| compound | space group | case | functional | remark | result |
|---|---|---|---|---|---|
| Bi2OSe2 | Cmc21 | - | r2SCAN and r2SCAN+rVV10 | signs depend on the cell's orientation | electrons' part of the Pockels coefficient (r33) -4.24 pm/V; electrons' part of the Pockels coefficient (r51) 0.93 pm/V; electrons' part of the Pockels coefficient (r23) 0.59 pm/V; electrons' part of the Pockels coefficient (r42) 0.67 pm/V; electrons' part of the Pockels coefficient (r13) 0.71 pm/V |
| barium tetraphosphate (Ba3P4O13) | P-1 | - | DFT-r2SCAN | - | electron effective mass 0.52 electron masses |
| P2Te2O9 | Cc | H interstitial | r2SCAN with HSE06 band edges | - | zero phonon line (hole capture at charge -1) 3.21 eV; relaxation energy (hole capture at charge -1) 1.97 eV; emission peak if radiative (hole capture at charge -1) 1.24 eV; emission width at 300 K (hole capture at charge -1) 0.84 eV |
| rubidium neodymium tetraphosphate (RbNdP4O12) | C2/c | - | DFT-r2SCAN | - | mean Bader charge (Rb) 0.91 e; mean Bader charge (Nd) 2.42 e; mean Bader charge (P) 3.88 e; mean Bader charge (O) -1.57 e |
| Ag2Ga2TeS3 | C2 | - | DFT-r2SCAN | - | percent change of axes for 1 percent of volume (a) 0.39; percent change of axes for 1 percent of volume (b) 0.39; percent change of axes for 1 percent of volume (c) 0.19 |
| Mg2Ni7 | C2/m | - | DFT-r2SCAN | - | states at the Fermi level per eV per atom of its element (Ni 3d) 0.86 |
| cubic carbon(100) with a tetragonal AgYTe2(001) overlayer | - | - | r2SCAN+rVV10 | - | work of separation 1.09 J/m²; shortest distance across 2.23 Å; interface dipole -1.02 eV |
| Mg5OSe4 | I-4m2 | - | r2SCAN+D3(BJ) | - | formation energy -1.66 eV per atom |
| CaPtTeO6 | P312 | - | DFT-HSE06 | - | calculated least direct gap 4.27 eV; calculated band gap with spin-orbit coupling 4.03 eV; calculated least direct gap with spin-orbit coupling 4.12 eV |
| Sc6Mg2Fe | Amm2 | - | DFT-r2SCAN | - | field gradient Vzz (Mg) 1.38 ×10²¹ V/m²; field gradient's asymmetry (Mg) 0.45; quadrupole coupling size (Mg) 6.64 MHz; highest NQR line (Mg) 1.92 MHz; field gradient Vzz (Fe) -2.04 ×10²¹ V/m²; field gradient's asymmetry (Fe) 0.14 |
| AgCoTe2 | R-3m | - | r2SCAN+rVV10 | - | states at Fermi level with spin-orbit coupling 0.35 per eV per atom |
| tetragonal sodium thiophosphate | P-421c | - | r2SCAN-L | - | formation energy -1.01 eV per atom |